Calculated properties

With r2SCAN+rVV10, we obtain for CuTe2 [Pnnm] a formation energy of -0.02 eV/atom.